First-principles data

1. K2PtTe2 (space group Immm): PBE unit cell volume (10 atoms) 336.6 Å³, volume per atom 33.66 Å³
2. aluminum nitride (space group R3m, #160): N12 unit cell volume (hexagonal axes) 303.0 Å³, number of atoms in the cell 30
3. Cr3FeC4 (space group Pmmm, #47): PBE unit cell volume (8 atoms) 68.01 Å³, volume per atom 8.501 Å³
4. Ba2HgGe (space group Fm-3m): r2SCAN unit cell volume 549.4 Å³, number of atoms in the cell 16
5. tungsten telluride (space group Pmn2_1, #31): HSE06 unit cell volume (Z = 4) 343.9 Å³, volume per atom 28.66 Å³
6. AsTe (space group Fm-3m, #225): HISS+SOC unit cell volume 200.4 Å³, number of formula units Z 4
7. vanadium(V) oxide (space group Pnnm, #58): r2SCAN unit cell volume 364.0 Å³, number of atoms in the cell 28
8. Pt3Mn2HfSb3 (space group Imm2, #44): r2SCAN unit cell volume (18 atoms) 373.5 Å³
9. Ru3Mn3NbTa2Ti3 (space group Cmm2, #35): r2SCAN unit cell volume (Z = 2) 344.1 Å³
10. AlGa3N3Sb (space group Pmm2, #25): PET-MAD-S 1.6 (machine-learned potential) (remark: doubtful: it relaxed to a cell whose proportions differ from the given one's by over 8%) unit cell volume (Z = 1) 137.7 Å³
11. AlNbO4 (space group Pnc2): LDA unit cell volume 117.8 Å³, number of atoms in the cell 12
12. ScMnBa2O6 (space group Fm-3m, #225): r2SCAN+U unit cell volume 524.0 Å³, number of formula units Z 4